First-principles data

A neutral missing carbon atom (v_C) in rhombohedral YC3O6H3 (R3m) (26-atom cell, from the pure elements) was studied in GGA-PBEsol, where its formation energy equals 4.7 eV.

A neutral magnesium-on-lanthanum antisite (Mg_La) in hexagonal Mg4LaCu (P-62m) (54-atom cell, from the pure elements) was studied in HSE (remark: doubtful: it includes the strain energy of another functional's geometry), where its formation energy equals 1.4 eV.

A neutral scandium-on-zinc antisite (Sc_Zn) in tetragonal Sc2Zn2Sn (P4/mbm) (30-atom cell, from the pure elements) was studied in HSE (remark: doubtful: it includes the strain energy of another functional's geometry), where its formation energy equals 1.9 eV.

A neutral germanium-on-selenium antisite (Ge_Se) (3-fold site) in tetragonal Pd4GeSe8 (I-4m2) (26-atom cell, from the pure elements) was studied in PET-OMAD-S (machine-learned potential), where its formation energy equals -0.1 eV.

A neutral missing zinc atom (v_Zn) in wurtsalt ZnZrN2 (P3m1) (Zn-rich) was studied in r²SCAN, where its formation energy equals 3.7 eV.

Within PET-OMat-S (machine-learned potential), a neutral Cu-on-Ge antisite (site 3 of 3) in Ca2AuCu3Ge4 (P-4m2) (30-atom cell, from the pure elements) is found to have a formation energy of 0.9 eV.

A neutral Rh vacancy (10-fold site) in Rh5In7 (I4mm) (36-atom cell, Rh-rich) was studied in PET-OMAD-S (machine-learned potential), where its formation energy equals 1.1 eV.

Within HSE, a neutral manganese-on-tin antisite (Mn_Sn) (8-fold site) in tetragonal Mn2Pd7Sn3 (I4/mmm) (24-atom cell, from the pure elements) (remark: doubtful: it includes the strain energy of another functional's geometry) is found to have a formation energy of 0.5 eV.

Within HSE, a neutral Sn vacancy (8-fold site) in La2Pt4AuSn3 (P-4m2) (30-atom cell, from the pure elements) (remark: doubtful: it includes the strain energy of another functional's geometry) is found to have a formation energy of 1.8 eV.

A neutral missing oxygen atom (v_O) in powellite (calcium molybdenum oxide) (O-rich) was studied in r²SCAN, where its formation energy equals 5.4 eV.

A neutral Ca interstitial in Ba3CaTe4 (Cmmm) (32-atom cell, from the pure elements) was studied in r²SCAN, where its formation energy equals 2.1 eV.

A neutral Y-on-Al antisite (11-fold site) in YRhAl5 (P4/mmm) (56-atom cell, from the pure elements) was studied in r²SCAN (remark: doubtful), where its formation energy equals 1.5 eV.